Within DFT (PBE), intermetallic Pt₂HfAl (P6₃/mmc) is found to have a volume of the unit cell (8 atoms) of 138.1 Å³.
Within r²SCAN+D4, GaAlSb2 (Pmn21) is found to have a volume of the unit cell of 230.5 Å³, a number of atoms in the cell of 8 and a volume per atom of 28.82 Å³.
YCo2RhSi2 (Imma) was studied in r2SCAN meta-GGA, where its volume of the unit cell (Z = 4) equals 338.2 Å³.
the magnesium chloride MgCl₄ (R-3m) was studied in r²SCAN+rVV10, where its volume of the unit cell (hexagonal axes, Z = 3) equals 384.0 Å³.
Within r2SCAN meta-GGA, K2LiCoH6 (P-3m1) is found to have a volume of the unit cell (Z = 1) of 126.7 Å³ and a volume per atom of 12.67 Å³.
SrRu₂GeAs (I4mm) was studied in HISS, where its volume of the unit cell equals 188.4 Å³, its number of atoms in the cell equals 10 and its volume per atom equals 18.84 Å³.
intermetallic Ir₄PdAuZn₆ (I4/mmm) was studied in vdW-DF3-opt2, where its volume of the unit cell (Z = 2) equals 334.6 Å³ and its volume per atom equals 13.94 Å³.
the potassium holmium thulium selenide K₃Ho₂TmSe₆ (C2/m) was studied in r²SCAN+rVV10, where its volume of the unit cell (24 atoms) equals 670.8 Å³.
the ruthenium tantalum telluride RuTa₄Te₄ (P4/mcc) was studied in r2SCAN meta-GGA, where its volume of the unit cell (18 atoms) equals 576.5 Å³.
Within DFT (PBE), rock salt GaN is found to have a volume of the unit cell of 78.04 Å³, a number of formula units Z of 4 and a volume per atom of 9.755 Å³.
Within DFT-LDA, Os2N (P63/mmc) is found to have a volume of the unit cell (Z = 2) of 66.90 Å³.
the sodium vanadium fluoride NaVF₆ (R-3) was studied in r²SCAN+rVV10, where its volume of the unit cell (hexagonal axes, Z = 3) equals 284.4 Å³.
BeCdSeTe (Cc) was studied in SevenNet-0 (machine-learned potential), where its volume of the unit cell equals 409.4 Å³ and its number of atoms in the cell equals 16.
Pd2CuSn (Fm-3m) was studied in DFT (PBEsol), where its volume of the unit cell (Z = 4) equals 242.1 Å³.
the tantalum titanium silicide TaTiSi₂ (Cmmm) was studied in PET-OMAD-S (machine-learned potential), where its volume of the unit cell equals 119.8 Å³ and its number of formula units Z equals 2.
Within PET-OMAD-S (machine-learned potential), the cesium bismuth telluride CsBi₄Te₆ (C2/m) is found to have a volume of the unit cell of 3173 Å³ and a number of atoms in the cell of 88.